Computed values

Compound; Space group; System; Method; Remark; Result
PtIrYGe2; P4/nmm; -; r2SCAN; -; states at Fermi level with spin-orbit coupling 0.49 per eV per atom
Ag3CuTi8; P4/mmm; -; r2SCAN; -; highest phonon energy 38 meV
SrCuInS3; P21/m; Ho on Sr's site, in the growth that favours it most; r2SCAN with HSE06 band edges; further charges may be stable; "formation energy with Fermi level at valence band top (charge +1) 0.29 eV; formation energy with Fermi level at valence band top (charge -1) 3.43 eV; formation energy with Fermi level at valence band top (charge -3) 6.77 eV"
ZrIr2Zn; Fm-3m; -; r2SCAN; -; bulk modulus 221 GPa
BaZr2F10; C2/c; -; r2SCAN; -; computed band gap 6.79 eV
spinel Sn3N4; Fd-3m; (111) surface, ending in half a plane of Sn over Sn and 3 N; r2SCAN; -; surface energy 2.16 J/m2
Ir2In2B; Immm; -; PET-MAD-S 1.6 (machine-learned potential); -; lowest optical phonon at the zone centre (negative if imaginary) 98.66 cm⁻¹
Fe2CoRuSb8; P2/m; -; r2SCAN; -; computed band gap 0.00 eV
cubic YZn(110)/cubic BN(110) interface; -; -; r2SCAN+rVV10; -; "shortest distance across 2.47 Å; interface dipole -1.19 eV"
Ca5TeSe3S; R3m; -; HSE06+D3; -; computed band gap 2.01 eV
ZrTiSn; P-62m; -; r2SCAN; metallic, and in good metals electrons carry most of the heat; "bulk over shear modulus 2.15; longitudinal sound speed 5.29 km/s; transverse sound speed 2.83 km/s; mean sound speed 3.16 km/s; Debye temperature 342 K; minimum lattice thermal conductivity 0.80 W/(m K)"
phenacite-type Ge3N4; -; electron self-trapping; r2SCAN; no self-trapped carrier was found; trapping energy 0.00 eV
NiTa5; P2/m; -; HSE06; -; computed band gap 0.00 eV
CoZnSn; Cmcm; -; r2SCAN; metallic, and in good metals electrons carry most of the heat; "bulk over shear modulus 1.68; longitudinal sound speed 4.75 km/s; transverse sound speed 2.74 km/s; mean sound speed 3.04 km/s; Debye temperature 365 K; minimum lattice thermal conductivity 0.92 W/(m K)"
In2Al6P5As3; P3m1; -; LDA; doubtful: it includes the strain energy of another functional's geometry; energy of formation -0.45 eV/atom
ZnSc3C; Pm-3m; -; r2SCAN; -; "density 3.89 g/cm³; energy above competing phases 9 meV/atom; cohesive energy 4.75 eV/atom; states at Fermi level 0.59 per eV per atom"
SnGe4SSe4; R3m; -1% uniaxial strain parallel to [0001]; SevenNet-l3i5 (machine-learned potential); -; lowest optical phonon at the zone centre (negative if imaginary) 32.13 cm⁻¹
MgZnSSe; Pm; +1.6% biaxial strain in the (001) plane, other dimensions held; N12; -; computed band gap 2.07 eV
CrTiN2; P-3m1; In on the Cr site (In(Cr)) (site 2 of 2), substituted fraction x = 1/12; r2SCAN; not the ground state; "density of states within about 0.4 eV of the Fermi level 0.257 states/eV per atom; spin polarisation near the Fermi level -11.86 %; net spin moment of the cell 29 μB; largest spin moment on one atom 2.664 μB"
SnHgAgCuSe2Te2; C2; (010) biaxial strain, ε = -0.8%; r2SCAN; without LO-TO splitting; top optical phonon 206 cm-1
C20H18F4N2NiO6; P-1; -; r2SCAN+rVV10; -; "electrons per atom (filled shells, N 2p) 3.6; band centre from the valence band top (filled shells, N 2p) -4.84 eV; electrons per atom (filled shells, H 1s) 0.6; band centre from the valence band top (filled shells, H 1s) -5.81 eV; electrons per atom (filled shells, Ni 3d) 8.3; band centre from the valence band top (filled shells, Ni 3d) -1.30 eV"
TiHfSc2N4; R-3m; spin-orbit: if heavy; the Boltzmann equation for a metal (on r2SCAN's electron-phonon coupling, with PBEsol's spin-orbit correction); -; "phonon-limited resistivity at 300 K in r2SCAN, with any correction for spin-orbit coupling 18.07 μΩ cm; phonon-limited resistivity at 300 K along the best direction in r2SCAN, with any correction for spin-orbit coupling 17.46 μΩ cm; ratio of the highest to the lowest resistivity by direction in r2SCAN, with any correction for spin-orbit coupling 1.11; mean free path of electrons at 300 K in r2SCAN, with any correction for spin-orbit coupling 7.1 nm; Drude lifetime of the electrons at 300 K in r2SCAN, with any correction for spin-orbit coupling 9.3 fs; resistivity at 300 K of a square wire 8 nm wide in r2SCAN, with any correction for spin-orbit coupling 31.0 μΩ cm"
DySrF5; C2/c; -; r2SCAN; -; distance to the next valence band 0.15 eV
SiBi4Te7; P-3m1; -1.5% biaxial strain in the (0001) plane; r2SCAN+rVV10; -; strain normal to the (0001) plane 1.601 %
Y2Cs2Te3Se; P3m1; -; r2SCAN shifted to the HSE06 gap + spin-orbit coupling; -; "computed onset above band gap 0.99 eV; onset of direct absorption at 10 per μm 2.72 eV; direct absorption at 589 nm 0.00 per μm; efficiency of an ideal solar cell 0.5 μm thick by direct absorption 6.5 %"
Pu2YK3S6; C2/m; -; r2SCAN+rVV10 shifted to the HSE06 gap; -; "refractive index at 589 nm (perpendicular to the ab plane) 2.07; refractive index at 589 nm (along a) 2.29; refractive index at 589 nm (along b) 2.32"
Sn2Co3Y; P6/mmm; -; r2SCAN; metallic, and in good metals electrons carry most of the heat; "bulk over shear modulus 1.63; longitudinal sound speed 5.10 km/s; transverse sound speed 2.96 km/s; mean sound speed 3.29 km/s; Debye temperature 377 K; minimum lattice thermal conductivity 0.91 W/(m K)"
BaSi(PO4)2; C2/m; interstitial O; HSE06; further charges may be stable; "transition level above valence band (+1/0) 1.26 eV; transition level below conduction band (+1/0) 6.13 eV; transition level above valence band (0/-2) 3.38 eV; transition level below conduction band (0/-2) 4.01 eV"
Ta4Ag2O11; R-3c; -; r2SCAN; -; "mean phonon frequency (Ag) 64 cm-1; mean phonon frequency (Ta) 173 cm-1; mean phonon frequency (O) 446 cm-1"
ZrCu2Ge; Cmcm; -; r2SCAN; -; "unscreened plasma energy of free electrons 3.33 eV; least unscreened plasma energy over polarisations 2.89 eV; lowest plasmon 16.44 eV; sunlight absorbed by an opaque piece 46 %; daylight through a 10 nm film 20 %; width of hyperbolic range 0.00 eV"
Pt2Pd5Zr; Pbam; -; r2SCAN; -; "interband ε2 (3 eV) 15; interband ε2 (5 eV) 6.9"
AgGeSiP3(010) slab; Cm; -; the study of adsorption in HSE06+D4 (starting from r2SCAN's structures); -; adsorption energy of O by HSE06+D4 -0.03 eV